Calculations on C19H13BF2N2O2 (Cc) with r²SCAN+rVV10 yield an O 2p orbital occupancy per atom of 4.4, an O 2p-band center vs. VBM (occupied states) of -5.12 eV, a N 2p orbital occupancy per atom of 3.3, a N 2p-band center vs. VBM (occupied states) of -5.74 eV, a F 2p orbital occupancy per atom of 5.5 and a F 2p-band center vs. VBM (occupied states) of -4.91 eV.
Calculations on the lanthanum copper nitride La2CuN2 (I4/mmm) with r2SCAN yield a N 2p orbital occupancy per atom of 4.0 and an occupied N 2p band center relative to the Fermi level of -3.36 eV.
Calculations on C3H8NO6PZn (P21/c) with r²SCAN+rVV10 yield a N 2p orbital occupancy per atom of 3.9, a N 2p-band center vs. VBM (occupied states) of -6.78 eV, a H 1s orbital occupancy per atom of 0.6, a H 1s-band center vs. VBM (occupied states) of -5.36 eV, a Zn 3d orbital occupancy per atom of 9.9 and a Zn 3d-band center vs. VBM (occupied states) of -3.84 eV.
Calculations on the Sc-Pt-Ag-Au compound Sc4Pt2AgAu (R-3m) with r2SCAN yield an Au 5d orbital occupancy per atom of 9.6 and an occupied Au 5d band center relative to the Fermi level of -5.46 eV.
With r2SCAN, we obtain for the rubidium barium osmium oxide Rb2BaOs2O7 (I4/mmm) a Rb 4p orbital occupancy per atom of 5.9, a Rb 4p-band center vs. VBM (occupied states) of -10.54 eV, a Ba 5p orbital occupancy per atom of 5.9, a Ba 5p-band center vs. VBM (occupied states) of -11.63 eV, an Os 5d orbital occupancy per atom of 5.4 and an Os 5d-band center vs. VBM (occupied states) of -4.61 eV.
Calculations on the Zr-Ta-V compound ZrTa3V8 (P3m1) with r2SCAN yield a Zr 4d orbital occupancy per atom of 3.2, an occupied Zr 4d band center relative to the Fermi level of -1.30 eV, a Ta 5d orbital occupancy per atom of 4.0, an occupied Ta 5d band center relative to the Fermi level of -1.46 eV, a V 3d orbital occupancy per atom of 4.0 and an occupied V 3d band center relative to the Fermi level of -1.20 eV.
With r2SCAN, we obtain for La2Zn5In3 (Ibam) an In 5s orbital occupancy per atom of 1.4, an occupied In 5s band center relative to the Fermi level of -5.86 eV, an In 5p orbital occupancy per atom of 2.9 and an occupied In 5p band center relative to the Fermi level of -2.43 eV.
With r²SCAN+U, we obtain for Al2PuCmO6 (Cm) a Cm 6d orbital occupancy per atom of 1.1, a centre of the filled Cm 6d band with respect to the valence band maximum of -5.10 eV, a Cm 5f orbital occupancy per atom of 7.1, a centre of the filled Cm 5f band with respect to the valence band maximum of -2.84 eV, an O 2p orbital occupancy per atom of 5.0 and an O 2p-band center vs. VBM (occupied states) of -4.69 eV.
With r2SCAN, we obtain for the Mn-Co compound MnCo5 (Cmmm) a Mn 3d orbital occupancy per atom of 5.8, an occupied Mn 3d band center relative to the Fermi level of -2.29 eV, a Co 3d orbital occupancy per atom of 7.8 and an occupied Co 3d band center relative to the Fermi level of -2.67 eV.
Calculations on the Mn-Al compound Mn2Al9 (P21/c) with r2SCAN yield a Mn 3d orbital occupancy per atom of 6.1, an occupied Mn 3d band center relative to the Fermi level of -2.05 eV, an Al 3p orbital occupancy per atom of 2.1 and an occupied Al 3p band center relative to the Fermi level of -4.03 eV.
Calculations on C15H13N3 (P-1) with r²SCAN+rVV10 yield a C 2p orbital occupancy per atom of 2.8, a C 2p-band center vs. VBM (occupied states) of -4.96 eV, a H 1s orbital occupancy per atom of 0.7, a H 1s-band center vs. VBM (occupied states) of -5.71 eV, a N 2p orbital occupancy per atom of 3.6 and a N 2p-band center vs. VBM (occupied states) of -4.43 eV.
Calculations on CaSiSe3 (P21/c) with r²SCAN+rVV10 yield a Si 3p orbital occupancy per atom of 2.3, a Se 4p orbital occupancy per atom of 4.8 and a Se 4p-band center vs. VBM (occupied states) of -2.22 eV.
With r2SCAN, we obtain for the Sc-Au-In compound ScAu4In (Cmmm) an In 5p orbital occupancy per atom of 2.5 and an occupied In 5p band center relative to the Fermi level of -3.95 eV.
With r2SCAN, we obtain for the indium ruthenium oxide InRu2O6 (P-3m1) an O 2p orbital occupancy per atom of 4.8 and an occupied O 2p band center relative to the Fermi level of -4.43 eV.
Calculations on CuC4N10H10Br2 (P-1) with r²SCAN+rVV10 yield a H 1s orbital occupancy per atom of 0.6, a H 1s-band center vs. VBM (occupied states) of -6.40 eV, a Br 4p orbital occupancy per atom of 5.6 and a Br 4p-band center vs. VBM (occupied states) of -1.22 eV.
Calculations on La3Ni4Zn2 (C2/m) with r2SCAN yield a La 5d orbital occupancy per atom of 2.5, an occupied La 5d band center relative to the Fermi level of -2.14 eV, a La 4f orbital occupancy per atom of 0.2, an occupied La 4f band center relative to the Fermi level of -1.63 eV, a Ni 3d orbital occupancy per atom of 8.9 and an occupied Ni 3d band center relative to the Fermi level of -1.84 eV.
Calculations on NaBiCu2O4 (P4/nmm) with r²SCAN+U yield an O 2p orbital occupancy per atom of 5.1 and an O 2p-band center vs. VBM (occupied states) of -2.87 eV.
Calculations on the Ba-Al-Sn compound BaAlSn (P-6m2) with r2SCAN yield a Sn 5p orbital occupancy per atom of 3.4 and an occupied Sn 5p band center relative to the Fermi level of -2.62 eV.
Calculations on YRhAl2 (Cmcm) with r2SCAN yield an Y 4d orbital occupancy per atom of 2.0, an occupied Y 4d band center relative to the Fermi level of -2.44 eV, a Rh 4d orbital occupancy per atom of 8.5, an occupied Rh 4d band center relative to the Fermi level of -2.85 eV, an Al 3p orbital occupancy per atom of 2.2 and an occupied Al 3p band center relative to the Fermi level of -2.87 eV.
Calculations on the Sc-Ni-Ru compound Sc4NiRu3 (P4/mmm) with r2SCAN yield a Sc 3d orbital occupancy per atom of 1.8, an occupied Sc 3d band center relative to the Fermi level of -1.88 eV, a Ni 3d orbital occupancy per atom of 8.9, an occupied Ni 3d band center relative to the Fermi level of -1.91 eV, a Ru 4d orbital occupancy per atom of 7.6 and an occupied Ru 4d band center relative to the Fermi level of -1.76 eV.
With r²SCAN+U+rVV10, we obtain for the thallium iron chloride TlFe2Cl8 (C2/m) a Tl 6s orbital occupancy per atom of 1.5, a Tl 6s-band center vs. VBM (occupied states) of -4.41 eV, a Tl 6p orbital occupancy per atom of 1.1, a Fe 3d orbital occupancy per atom of 5.9, a Fe 3d-band center vs. VBM (occupied states) of -6.00 eV and a Cl 3p orbital occupancy per atom of 5.4.
Calculations on MnTa4C2S4 (P2/m) with r2SCAN yield a Mn 3d orbital occupancy per atom of 5.4, an occupied Mn 3d band center relative to the Fermi level of -4.03 eV, a Ta 5d orbital occupancy per atom of 3.8, a C 2p orbital occupancy per atom of 3.4, an occupied C 2p band center relative to the Fermi level of -5.31 eV and a S 3p orbital occupancy per atom of 4.7.
Calculations on Zr2AlSb3 (P-4m2) with r2SCAN yield a Zr 4d orbital occupancy per atom of 3.2, an occupied Zr 4d band center relative to the Fermi level of -1.97 eV, an Al 3p orbital occupancy per atom of 2.2, a Sb 5s orbital occupancy per atom of 1.5, an occupied Sb 5s band center relative to the Fermi level of -9.44 eV and a Sb 5p orbital occupancy per atom of 3.5.
Calculations on Y8PtTe4S3 (R-3m) with r²SCAN+rVV10 yield an Y 4d orbital occupancy per atom of 2.2, an occupied Y 4d band center relative to the Fermi level of -3.23 eV, a Pt 5d orbital occupancy per atom of 8.9, an occupied Pt 5d band center relative to the Fermi level of -3.86 eV, a Te 5s orbital occupancy per atom of 1.6 and an occupied Te 5s band center relative to the Fermi level of -12.47 eV.
Calculations on the Sr-In compound Sr2In17 (R-3m) with r2SCAN yield an In 5s orbital occupancy per atom of 1.2, an occupied In 5s band center relative to the Fermi level of -5.12 eV, an In 5p orbital occupancy per atom of 1.9 and an occupied In 5p band center relative to the Fermi level of -3.03 eV.
With r2SCAN, we obtain for icosahedral boron arsenide (B6As) a B 2p orbital occupancy per atom of 2.4, a B 2p-band center vs. VBM (occupied states) of -4.34 eV, an As 4s orbital occupancy per atom of 1.3, an As 4s-band center vs. VBM (occupied states) of -11.11 eV, an As 4p orbital occupancy per atom of 3.1 and an As 4p-band center vs. VBM (occupied states) of -3.35 eV.
With r2SCAN, we obtain for BaIr2Ge2 (I4/mmm) a Ba 5p orbital occupancy per atom of 6.0, an occupied Ba 5p band center relative to the Fermi level of -13.83 eV, an Ir 5d orbital occupancy per atom of 8.1, an occupied Ir 5d band center relative to the Fermi level of -3.11 eV, a Ge 4s orbital occupancy per atom of 1.6 and an occupied Ge 4s band center relative to the Fermi level of -9.10 eV.
With r2SCAN, we obtain for the Pd-Au-Bi compound Pd2Au4Bi3 (C2/m) a Bi 6p orbital occupancy per atom of 3.2 and an occupied Bi 6p band center relative to the Fermi level of -4.06 eV.
Calculations on KLiZrTe3 (P21/m) with r²SCAN+rVV10 yield a K 3p orbital occupancy per atom of 6.0, a K 3p-band center vs. VBM (occupied states) of -14.11 eV, a Zr 4d orbital occupancy per atom of 2.7, a Te 5s orbital occupancy per atom of 1.8, a Te 5s-band center vs. VBM (occupied states) of -10.50 eV and a Te 5p orbital occupancy per atom of 4.8.
With r²SCAN+rVV10, we obtain for the barium calcium bismuth arsenide BaCa2BiAs (P4mm) an As 4s orbital occupancy per atom of 1.8, an As 4s-band center vs. VBM (occupied states) of -9.09 eV, an As 4p orbital occupancy per atom of 5.0 and an As 4p-band center vs. VBM (occupied states) of -1.00 eV.
With r2SCAN, we obtain for the La-Sc-Ag-Ga compound LaScAgGa (F-43m) an Ag 4d orbital occupancy per atom of 9.7, an occupied Ag 4d band center relative to the Fermi level of -5.19 eV, a Ga 4s orbital occupancy per atom of 1.3, an occupied Ga 4s band center relative to the Fermi level of -6.01 eV, a Ga 4p orbital occupancy per atom of 2.5 and an occupied Ga 4p band center relative to the Fermi level of -1.60 eV.
With r2SCAN, we obtain for B-type Gd2Si2O7 an O 2p orbital occupancy per atom of 5.0 and an O 2p-band center vs. VBM (occupied states) of -2.63 eV.